Formula	Symmetry	Theory	Result
CaTi₂SnO₆	Pmc2₁	DFT-r2SCAN	unit cell volume (Z = 2) 239.0 Å³
MnIrSi₂	C2/m	BEEF-vdW	unit cell volume (Z = 2) 97.56 Å³
SrWO4	P2/c	PET-OMat-S (machine-learned potential)	unit cell volume (12 atoms) 178.1 Å³
AuOCl	P1̄	HSE06+D3(BJ)	unit cell volume (6 atoms) 108.9 Å³
InGaSTe₂	Cc	DFT-r2SCAN	unit cell volume 638.7 Å³; number of atoms in the cell 20
ScPb₂AsO₆	Fm3̄m	MACE-MPA-0 (machine-learned potential)	unit cell volume 507.3 Å³; number of formula units Z 4
Sc₃InAlN₅	Cm	PET-OMat-S (machine-learned potential)	unit cell volume 225.4 Å³; number of formula units Z 2
K₂Li₃Br₅	C2/m	MACE-MPA-0 (machine-learned potential)	unit cell volume 573.8 Å³; number of formula units Z 2
monoclinic HfO₂	P2₁/c	SevenNet-l3i5 (machine-learned potential)	unit cell volume 140.3 Å³; number of formula units Z 4
Ti₃Co₃BeB₂	P6̄2m	DFT-r2SCAN	unit cell volume 94.59 Å³; number of formula units Z 1; volume per atom 10.51 Å³
ZrGe	P6₃/mmc	DFT (LDA)	unit cell volume 80.99 Å³; number of formula units Z 2; volume per atom 20.25 Å³
Cs₂ZnPH	P2₁/m	r²SCAN+rVV10	unit cell volume 292.7 Å³; number of formula units Z 2
Sn₅BiSb₄	I4/mmm	PET-OMat-S (machine-learned potential)	unit cell volume (20 atoms) 601.8 Å³
Mn₅FeC₂	Pmn2₁	SevenNet-l3i5 (machine-learned potential)	unit cell volume (Z = 2) 147.9 Å³
Bi₂Sb₂SeTe₅	Cm	PET-MAD-S 1.6+D3(BJ) (machine-learned potential)	unit cell volume 659.5 Å³; number of atoms in the cell 20
Al₃B₅N₈	Imm2	rev-vdW-DF2	unit cell volume 325.1 Å³; number of formula units Z 2